Simulation summary

Calculations on BaCaSe2 (P63/mmc) with hybrid DFT (HSE06) yield a calculated Eg of 2.60 eV.

With WC, we obtain for Pb₃Mg₂Se₂Te₃ (Immm) a calculated Eg of 0.94 eV.

With Hartree-Fock, we obtain for VF5 (P4/n) (at 3 GPa) a calculated Eg of 15.46 eV.

Calculations on RuGa₂Al₆ (P6̄2m) with DFT (r2SCAN) yield a calculated Eg of 0.00 eV.